DFT results

- C4H4CuN3O3 [Pnma, #62]: r²SCAN+rVV10 shortest C–H distance 1.08 Å, shortest O–N distance 1.24 Å, shortest C–N distance 1.35 Å, shortest Cu–N distance 1.89 Å
- barium sulfate (BaSO4) [Pnma, #62], substitutional N on the O site, 4c position, (x, y, z) = (0.41, 0.25, 0.89), growth chemical potentials minimizing the defect's E_form: r²SCAN with HSE06 band edges ΔEf(q = +2) with the Fermi energy at the VBM 0.64 eV, ΔEf(q = +1) with the Fermi energy at the VBM 1.77 eV, ΔEf(q = 0) with the Fermi energy at the VBM 3.49 eV, ΔEf(q = -1) with the Fermi energy at the VBM 6.46 eV
- NiPdPt2 [P4/mmm, #123]: r²SCAN + spin-orbit coupling orbital moment μL of Pt for spins parallel to the a axis 0.101 Bohr magnetons
- Rb2AuBi(310) [Cmcm, #63]: r²SCAN+rVV10 surface energy σ 0.30 J/m²
- Rb3NaMn2Br8 [P-3m1]: hybrid DFT (HSE06) largest unsigned sphere-projected magnetic moment among manganese sites 4.37 Bohr magnetons
- InSbSe [Pm, #6], substitutional F on the Se site, 1b (0.08, 0.5, 0.81): r²SCAN+rVV10 with HSE06 band edges luminescence band width at 300 K for capture of a hole by the defect with charge -1 0.32 eV
- amorphous Ge-doped SnO2 (20 cation % Ge): r²SCAN+rVV10 (remark: a learned potential made the glass; this method failed its lab check; its conductivities tend to be low) vibrational thermal conductivity at 100 K in the Allen–Feldman model 0.424 W m-1 K-1, vibrational thermal conductivity at 150 K in the Allen–Feldman model 0.566 W m-1 K-1, vibrational thermal conductivity at 200 K in the Allen–Feldman model 0.665 W m-1 K-1, vibrational thermal conductivity at 250 K in the Allen–Feldman model 0.734 W m-1 K-1, vibrational thermal conductivity at 400 K in the Allen–Feldman model 0.843 W m-1 K-1, vibrational thermal conductivity at 500 K in the Allen–Feldman model 0.876 W m-1 K-1
- CaPt2Ga2(100) [I4/mmm, #139], film 4.1 angstroms in thickness: HSEsol (remark: doubtful: it includes the strain energy of another functional's geometry) surface energy σ 1.20 J/m²
- NiCu4Zn4 [I4/mmm, #139]: DFT (r2SCAN) formation enthalpy -0.10 eV/atom
- KCu2(SeO4)2(OH)2 [C2/m, #12]: r²SCAN shifted to the HSE06 gap refractive index nb at 589 nm 0.06, refractive index at 589 nm for light polarized at 6° to a 1.62, index of refraction at 589 nm almost perpendicular to the ab-plane 2.16
- alpha-thorium tetrachloride: r²SCAN+rVV10 B/G 2.42, P-wave velocity VP 3.22 km/s, shear sound velocity 1.66 km/s, mean sound velocity vm 1.86 km/s, Debye temperature 186 K, glass limit of κ_lat 0.41 W m-1 K-1
- Al2BP3 [Imm2, #44]: hybrid DFT (HSE06) formation enthalpy -0.48 eV/atom
- Ag2SeS3 [Cc]: DFT (r2SCAN) average on-site IFC (Ag) 41 N/m, average on-site IFC (Se) 191 N/m, average on-site IFC (S) 109 N/m
- ordered Mg0.125Zn0.875O(21-30) [P3m1, #156], ZnO (out of MgZnO2) termination above half a layer of Zn2O2, half a layer of Zn2O2, half a layer of Zn2O2 and MgZnO2, from the bulk band edges: hybrid DFT (HSE06) valence band maximum below the vacuum level 7.05 eV
- Ba2Cu4InGe3 [P-4m2, #115]: DFT (r2SCAN) PDOS(EF) of barium 5d orbitals per eV per atom of Ba 0.53, PDOS(EF) of copper 3d orbitals per eV per atom of Cu 0.16, PDOS(EF) of indium 5s orbitals per eV per atom of In 0.078, PDOS(EF) of indium 5p orbitals per eV per atom of In 0.58, PDOS(EF) of germanium 4s orbitals per eV per atom of Ge 0.042, PDOS(EF) of germanium 4p orbitals per eV per atom of Ge 0.63
- LuCrOS2 [C2/m, #12]: r²SCAN + spin-orbit coupling spin magnetization μ₀M 0.46 T